First-principles data

[PET-OMat-S (machine-learned potential)] 21R-SiC [R3m]: unit cell volume (hexagonal axes, Z = 21) = 440.4 Å³, volume per atom = 10.48 Å³
[GGA-PBEsol] Y4BiTe3 [Pmmm]: unit cell volume = 229.4 Å³, number of formula units Z = 1
[LDA] monoclinic Al4Se3S2 [C2/m]: unit cell volume (Z = 2) = 339.6 Å³
[r²SCAN] hexagonal Zr2CN [P63/mmc]: unit cell volume = 102.8 Å³, number of atoms in the cell = 8, volume per atom = 12.85 Å³
[GGA-PBEsol] tetragonal TiVRh2 [P4/mmm]: unit cell volume (4 atoms) = 55.58 Å³
[SevenNet-0 (machine-learned potential)] orthorhombic Nb3Mo [Immm]: unit cell volume = 141.1 Å³, number of atoms in the cell = 8, volume per atom = 17.64 Å³
[PET-OMat-S (machine-learned potential)] rhombohedral LiMgBi [R-3m]: unit cell volume (hexagonal axes, Z = 6) = 479.2 Å³, volume per atom = 26.62 Å³
[r2SCAN+SOC] rock-salt ScBi [Fm-3m]: unit cell volume (8 atoms) = 216.0 Å³
[r2SCAN+U+rVV10] RbVWBr6 [P3m1]: unit cell volume (Z = 1) = 299.7 Å³
[HSE] orthorhombic Ti3Cu [Immm] (remark: doubtful: it relaxed to a cell whose proportions differ from the given one's by over 8%): unit cell volume (Z = 2) = 126.4 Å³, volume per atom = 15.80 Å³
[LAK] tetragonal AgCu2AuSn2 [I4mm]: unit cell volume = 239.5 Å³, number of formula units Z = 2
[GGA-PBEsol] tetragonal ZrTiN2 [P4/mmm]: unit cell volume = 42.83 Å³, number of formula units Z = 1
[GGA-PBEsol] tetragonal Ag8Ga [I4/mmm]: unit cell volume (Z = 2) = 297.6 Å³, volume per atom = 16.53 Å³
[SOGGA11] monoclinic CsAgF5 [C2/m]: unit cell volume = 334.5 Å³, number of atoms in the cell = 14
[GGA-PBEsol] tetragonal Zr3Ta3In2 [I4mm]: unit cell volume = 319.8 Å³, number of formula units Z = 2
[r²SCAN] sigma-phase Ta2Al: unit cell volume (Z = 10) = 508.8 Å³
[PET-OMAD-S (machine-learned potential)] orthorhombic SnSi3Ge4 [Pmm2]: unit cell volume = 182.5 Å³, number of formula units Z = 1, volume per atom = 22.81 Å³
[MACE-MPA-0 (machine-learned potential)] pyrite-type SnO2 [Pa-3]: unit cell volume = 137.2 Å³, number of formula units Z = 4, volume per atom = 11.44 Å³
[r²SCAN] trigonal HfSiO4 (hafnium orthosilicate) [P321]: unit cell volume (Z = 2) = 240.0 Å³, volume per atom = 20.00 Å³
[r²SCAN] EuSe2 [P4/nmm]: unit cell volume = 147.5 Å³, number of formula units Z = 2
[optB86b-vdW] 3R-silver indium oxide: unit cell volume (hexagonal axes, Z = 3) = 179.3 Å³
[r²SCAN] tetragonal Pt6SnBi [I4/mmm]: unit cell volume = 598.7 Å³, number of atoms in the cell = 32
[MACE-MPA-0 (machine-learned potential)] hexagonal KO (potassium peroxide) [P63/mmc]: unit cell volume (8 atoms) = 153.1 Å³
[optB86b-vdW] Pb2IBrF2 [P4mm]: unit cell volume = 145.2 Å³, number of formula units Z = 1